First-principles data

LiSrLa₃MnO₈ in #38 was studied in r2SCAN+U shifted to the HSE06 gap, where its photon energy at which the direct absorption coefficient reaches 1 μm⁻¹ equals 3.79 eV, its computed onset–gap separation (E_onset − E_gap) equals 0.19 eV, its photon energy at which the direct absorption coefficient reaches 10 μm⁻¹ equals 4.65 eV, its absorption coefficient at 589 nm from direct transitions equals 0.00 per μm and its ideal PCE at 0.5 μm absorber thickness (direct transitions only) equals 0.4 %.
C12H16CaK2N12O16 in C2/m was studied in r2SCAN+rVV10 shifted to the HSE06 gap, where its photon energy at which the direct absorption coefficient reaches 1 μm⁻¹ equals 6.36 eV, its computed onset–gap separation (E_onset − E_gap) equals 0.17 eV, its photon energy at which the direct absorption coefficient reaches 10 μm⁻¹ equals 6.45 eV, its absorption coefficient at 589 nm from direct transitions equals 0.00 per μm and its ideal PCE at 0.5 μm absorber thickness (direct transitions only) equals 0.0 %.
C₁₄H₁₃BrN₂OS in #2 was studied in r2SCAN+rVV10 shifted to the HSE06 gap, where its photon energy at which the direct absorption coefficient reaches 1 μm⁻¹ equals 3.51 eV, its computed onset–gap separation (E_onset − E_gap) equals 0.03 eV, its photon energy at which the direct absorption coefficient reaches 10 μm⁻¹ equals 3.60 eV, its absorption coefficient at 589 nm from direct transitions equals 0.00 per μm and its ideal PCE at 0.5 μm absorber thickness (direct transitions only) equals 1.2 %.
Zn₂SiSe₄ in #121 was studied in r2SCAN shifted to the HSE06 gap, where its photon energy at which the direct absorption coefficient reaches 1 μm⁻¹ equals 3.28 eV, its computed onset–gap separation (E_onset − E_gap) equals 0.16 eV, its photon energy at which the direct absorption coefficient reaches 10 μm⁻¹ equals 3.91 eV, its absorption coefficient at 589 nm from direct transitions equals 0.00 per μm and its ideal PCE at 0.5 μm absorber thickness (direct transitions only) equals 2.2 %.
Within r2SCAN+rVV10 shifted to the HSE06 gap, Cs6Au2BrCl3 in C2/m is found to have a photon energy at which the direct absorption coefficient reaches 1 μm⁻¹ of 3.95 eV, a computed onset–gap separation (E_onset − E_gap) of 0.21 eV, a photon energy at which the direct absorption coefficient reaches 10 μm⁻¹ of 3.99 eV, an absorption coefficient at 589 nm from direct transitions of 0.00 per μm and an ideal PCE at 0.5 μm absorber thickness (direct transitions only) of 0.1 %.
Within r2SCAN+U shifted to the HSE06 gap, Bi₂₅FeO₃₉ in #146 is found to have a photon energy at which the direct absorption coefficient reaches 1 μm⁻¹ of 3.65 eV, a computed onset–gap separation (E_onset − E_gap) of 0.33 eV, a photon energy at which the direct absorption coefficient reaches 10 μm⁻¹ of 3.95 eV, an absorption coefficient at 589 nm from direct transitions of 0.00 per μm and an ideal PCE at 0.5 μm absorber thickness (direct transitions only) of 0.9 %.
Within r2SCAN shifted to the HSE06 gap, FrInO2 in I-42d is found to have a photon energy at which the direct absorption coefficient reaches 1 μm⁻¹ of 3.15 eV, a computed onset–gap separation (E_onset − E_gap) of 0.05 eV, a photon energy at which the direct absorption coefficient reaches 10 μm⁻¹ of 3.86 eV, an absorption coefficient at 589 nm from direct transitions of 0.00 per μm and an ideal PCE at 0.5 μm absorber thickness (direct transitions only) of 3.1 %.
Sr₂LaPaO₆ in #14 was studied in r2SCAN shifted to the HSE06 gap+SOC, where its photon energy at which the direct absorption coefficient reaches 1 μm⁻¹ equals 5.88 eV, its computed onset–gap separation (E_onset − E_gap) equals 0.81 eV, its photon energy at which the direct absorption coefficient reaches 10 μm⁻¹ equals 6.58 eV, its absorption coefficient at 589 nm from direct transitions equals 0.00 per μm and its ideal PCE at 0.5 μm absorber thickness (direct transitions only) equals 0.0 %.